1. Mn3Se4 (P63/m): PBEsol (remark: another spin order may be lower) magnetic moment per formula unit 8.48 μB
2. Cl4 Cr1 I2 V1 (No. 12): r2SCAN+rVV10 (remark: not the ground state) net magnetic moment per f.u. 5.00 μB
3. Cl47 Gd1 Pb7 Se1 Th8 (No. 1): r2SCAN+rVV10 (remark: the magnetic order is undecided) total spin moment per formula unit 7.00 μB
4. E-phase TiNiSi: PBE net moment 0.00 μB/formula unit
5. CsKCuCl4 (P21/m): r2SCAN+U+rVV10 magnetic moment per formula unit 0.00 μB
6. Ga2 O5 Se1 (No. 1): r2SCAN+rVV10 magnetic moment 0.00 μB per formula unit
7. Cs2KMoCl6 (Fm-3m): revTPSS (remark: other calculations of this phase find no net moment) net magnetic moment per f.u. 3.0 μB
8. KCuSnSe3 (P2221): HSE06 total magnetic moment 0.00 μB per formula unit
9. ThSbCl (P4/nmm): r2SCAN+D4 total spin moment 0.00 μB/formula unit
10. Ir5 Mn3 Nb1 (No. 146): r2SCAN total spin moment 0.00 μB per formula unit
11. Fe4Pd4Ni (I4/mmm): mBEEF (remark: another spin order may be lower) magnetic moment 14.32 μB per formula unit
12. Be2 Fe1 Zr1 (No. 166): r2SCAN magnetic moment per formula unit 1.61 μB
13. CoRuP2 (Pmn21): r2SCAN net magnetic moment 0.00 μB per formula unit
14. WMnPd4 (P4/mmm): PBEsol (remark: not the ground state) magnetic moment per formula unit 4.44 μB
15. RhGeTe (Pbca): r2SCAN+rVV10 total spin moment 0.00 μB per formula unit
16. Ca2 Cr1 Mn1 O6 (No. 14): r2SCAN+U (remark: the magnetic order is undecided) magnetic moment 1.0 μB per formula unit